Calculated properties

SeS2 [C2, No. 5] by r2SCAN+rVV10 and r2SCAN -> elastic constant (C11) 15.2 GPa, elastic constant (C12) 7.7 GPa, elastic constant (C13) 13.8 GPa, elastic constant (C22) 17.1 GPa, elastic constant (C23) 17.0 GPa, elastic constant (C33) 108 GPa